Computed values

Formula	Space group	Case	Theory	Work function Φ [eV]
Sn<sub>2</sub>Ti<sub>5</sub>H<sub>8</sub>	P4/mmm	(001) face	r²SCAN	4.92